At the r2SCAN with dielectric-dependent hybrid r2SCAN band edges level, a SiO₂/Si(111) stack, graded model (remark: the glass was annealed by switching bonds; doubtful; this method missed its lab check) shows an internal photoemission barrier of 4.30 eV.